First-principles data

hexagonal AlHf4N3 (P63/mmc)
functional: DFT (r2SCAN)
mean Bader basin volume (Al): 21.7 Å³
mean Bader basin volume (Hf): 12.9 Å³
mean Bader basin volume (N): 11.9 Å³

tetragonal ordered Hg0.8Zn0.2S (I-4m2), [100] axis strained by +1%, remaining dimensions unchanged
functional: DFT (r2SCAN)
remark: doubtful: the gap is so narrow that the bands may be crossed or inverted
theoretical band gap: 0.1 eV

PtAl4B (I41/amd)
functional: DFT (r2SCAN)
remark: metallic, and in good metals electrons carry most of the heat
bulk over shear modulus: 2.01
longitudinal sound speed: 6.23 km/s
transverse sound speed: 3.41 km/s
mean sound speed: 3.80 km/s
Debye temperature: 457 K
minimum lattice thermal conductivity: 1.2 W/(m K)

trigonal ordered Cd2Sn0.5Si0.5O4 (P3m1)
functional: DD-RSH-CAM
theoretical band gap: 3.5 eV